Calculated properties

formula	space group	theory	unit cell volume (32 atoms) [Å³]
Ba3Mg2Sn3	Cmcm, No. 63	r²SCAN	1119